1. monoclinic La<sub>2</sub>MnO<sub>6</sub>Ti (P2<sub>1</sub>/c, no. 14): r²SCAN+U proportion of the positive part of the thermal expansion coefficient α at 300 K cancelled by phonons with Grüneisen parameter γ < 0, from r2SCAN with a Hubbard U correction 0.00 %, r2SCAN+U full-QHA orientation-averaged linear expansion coefficient α<sub>L</sub>(300 K) 8.8 ppm/K